First-principles data

When Ba12 O15 Ru2 (space group C2/m, No. 12) is calculated with r²SCAN, the density ρ is 6.22 g/cm3, the decomposition energy (negative if stable) is 11 meV/atom, the cohesive energy of the solid is 5.28 eV/atom and the Fermi-level density of states is 0.04 per eV per atom. When Ga1 Mn2 Ni3 (space group P-3m1, No. 164) is calculated with r²SCAN, the nearest-neighbour Ni–Ga distance is 2.49 Å and the nearest-neighbour Mn–Ni distance is 2.50 Å. When Mn1 Ni9 Ta2 (space group P4/mmm, No. 123) is calculated with r²SCAN (remark: metallic, and in good metals electrons carry most of the heat), the B/G is 2.10, the longitudinal acoustic velocity is 5.68 km s⁻¹, the sound velocity vT (shear mode) is 3.06 km s⁻¹, the average sound velocity is 3.42 km s⁻¹, the Debye temperature (ΘD) is 447 K and the κL,min is 1.3 W/m-K. We ran r²SCAN on Ag1 Al2 Fe1 (space group P4/mmm, No. 123) and found that its ε′(633 nm) is -2.1 and its imaginary part of the relative permittivity at 633 nm is 16. We ran r2SCAN+rVV10 on Ag2 Se5 Ta2 (space group P2_1/c, No. 14) and found that its density ρ is 7.98 g/cm3, its decomposition energy (negative if stable) is 41 meV/atom, its cohesive energy of the solid is 4.68 eV/atom and its Fermi-level density of states is 0.33 per eV per atom. We ran r²SCAN on LiSb(BO3)2 (space group P21/c) and found that its me* is 1.30 m_e. We ran r2SCAN+rVV10 on Ge1 In4 S3 (space group Pmmn, No. 59) and found that its per-atom electron population of the occupied In(5s) states is 1.2, its occupied In 5s band centre relative to EF is -5.48 eV, its per-atom electron population of the occupied In(5p) states is 1.4, its per-atom electron population of the occupied Ge(4s) states is 1.3, its occupied Ge 4s band centre relative to EF is -9.04 eV and its per-atom electron population of the occupied Ge(4p) states is 3.0. When Cr1 Ti2 V3 (space group R-3m, No. 166) is calculated with r²SCAN, the spectral width of the indefinite-permittivity range is 0.00 eV and the average interband ε₂ between 800 and 2500 nm is 42. We ran r2SCAN+rVV10 on hexagonal Nb2AlC(0001) deposited on cubic GaP(110) and found that its closest atomic contact across the interface is 2.49 Å and its interface dipole potential is 0.267 eV. When Hf2 Ni3 Rh3 (space group Pmmm, No. 47) is calculated with r²SCAN, the Hf magnetic moment is -0.08 μ_B. We ran r2SCAN+rVV10 shifted to the HSE06 gap on WMoTe3Se (space group P3m1) and found that its refractive index extrapolated to infinite wavelength is 3.87, its clamped-ion dielectric permittivity ε(∞) is 15.0, its RI at 589 nm is 4.64, its long-wavelength refractive-index anisotropy is 0.798, its birefringence at a wavelength of 589 nm is 0.975 and its lowest photon energy with direct absorption coefficient α_dir ≥ 1 μm⁻¹ is 1.31 eV. We ran r²SCAN on B6 Cl1 K3 O10 (space group R3m, No. 160) and found that its magnitude of CQ(Cl) is 2.69 MHz and its highest pure quadrupole resonance frequency of chlorine is 1.34 MHz. When C8H12CuN6O6 (space group P-1, No. 2) is calculated with r2SCAN+rVV10, the energy above the convex hull is 362 meV/atom, the cohesive energy of the solid is 4.50 eV/atom and the density ρ is 1.85 g/cm3. When C7H7CaNO6 (space group C2/c, No. 15) is calculated with r2SCAN+rVV10, the me* is 5.10 m_e. We ran r2SCAN+rVV10 on tetragonal PbBrF(001) deposited on SiC(110) (F-43m) and found that its interfacial work of separation is 0.315 J m-2, its closest atomic contact across the interface is 2.63 Å and its interface dipole potential is -0.685 eV. We ran r²SCAN on NaMgCl3 (space group R-3) and found that its B/G is 2.10, its longitudinal acoustic velocity is 4.79 km s⁻¹, its sound velocity vT (shear mode) is 2.59 km s⁻¹, its average sound velocity is 2.89 km s⁻¹, its Debye temperature (ΘD) is 303 K and its κL,min is 0.69 W/m-K. When La on Al's site next to interstitial Cu in α-Al2O3 (space group R-3c) is calculated with HSE06 (remark: La_Al–Cu_i(+4) may not be converged), the pairing energy for La_Al⁺ + Cu_i³⁺ -> (La_Al–Cu_i)⁴⁺ (positive if bound) is -0.37 eV. We ran r²SCAN on Cu1 Mg2 Zn2 (space group Cmc2_1, No. 36) and found that its lightness (L*) is 90, its redness (a*) is -1, its b* coordinate in CIELAB colour space is 1 and its C*ab is 1. When K2 Mn1 Te2 (space group Ibam, No. 72) is calculated with r2SCAN+rVV10, the one-dimensional rms displacement of K atoms at 0 K is 0.068 Å, the one-dimensional rms displacement of Mn atoms at 0 K is 0.051 Å and the one-dimensional rms displacement of Te atoms at 0 K is 0.047 Å. We ran r2SCAN+rVV10 on K2CeBr4Cl2 (space group C2/m) and found that its ΔEf is -2.03 eV/atom. When Ba1 La3 Pd1 (space group Pm-3m, No. 221) is calculated with GGA-PBEsol, the lowest q = 0 optical phonon frequency ν_opt (minus sign if imaginary) is -42.94 cm-1. We ran r²SCAN on PaRuGe (space group P21/m) and found that its bulk modulus K is 114 GPa. We ran PET-OMAD-S (machine-learned potential) on ordered Sn0.6Si0.3Ge0.1 (space group R3m, No. 160) (remark: without LO-TO splitting) and found that its highest-frequency Γ mode without LO–TO splitting is 351 cm-1. We ran r²SCAN on B1 Ge6 Nb10 (space group P-31m, No. 162) and found that its electronic DOS at the Fermi energy is 0.40 per eV per atom. We ran r²SCAN on Cm2O2S (space group P-3m1, No. 164) and found that its electron eff. mass (ab plane) is 1.2 m_e and its c-axis electron effective mass is 0.91 m_e. When Ge3 S1 Se3 Te2 (space group P3m1, No. 156) is calculated with r2SCAN+D3(BJ), the volume per atom is 24.0 Å^3/atom. We ran r²SCAN on UIr2Si2 (space group I4/mmm) and found that its shortest Si–Si bond length is 2.39 Å, its nearest-neighbour Ir–Si distance is 2.41 Å and its nearest-neighbour U–Si distance is 3.11 Å. We ran GGA-PBEsol on Hf4 Mn1 Ru7 Ta4 (space group P-43m, No. 215) and found that its Hill-averaged Poisson ratio is 0.346, its longitudinal sound speed in the polycrystalline material is 4.922 km s⁻¹, its polycrystalline shear wave velocity is 2.391 km s⁻¹ and its Debye temperature derived from elastic moduli is 319.0 K. When Cu1 F6 Ga1 Rb1 (space group C2, No. 5) is calculated with r²SCAN, the VB effective density of states at 300 K is 1.4e+21 cm^-3, the spacing between the uppermost valence band and the next one of like spin is 0.98 eV and the energy distance to the opposite-spin VBM is 0.77 eV. When Mg on Sc's site in Sc2S3 (space group Fddd) (site 16g at 0.12 0.12 0.38, in the growth that favours it most) is calculated with r2SCAN with HSE06 band edges, the formation energy at the VBM for charge state +1 is 1.76 eV, the formation energy at the VBM for charge state 0 is 1.48 eV and the formation energy at the VBM for charge state -1 is 1.50 eV. When Cd1 Cl9 Cs3 Mn2 (space group P-3m1, No. 164) is calculated with r2SCAN+U+rVV10, the per-atom electron population of the occupied Cs(5p) states is 6.0, the centre of gravity of the occupied Cs 5p states with respect to the top of the valence band is -6.17 eV, the per-atom electron population of the occupied Cd(4d) states is 10, the centre of gravity of the occupied Cd 4d states with respect to the top of the valence band is -7.11 eV, the per-atom electron population of the occupied Mn(3d) states is 5.2 and the centre of gravity of the occupied Mn 3d states with respect to the top of the valence band is -2.56 eV. We ran r²SCAN on ordered Ba0.5Ca0.5O2 (space group P-1, No. 2) and found that its electron effective mass at 17° from [110] is 0.33 m_e, its electron effective mass at 6° from [1−11] is 1.0 m_e and its electron effective mass at 20° from [1−1−1] is 2.5 m_e.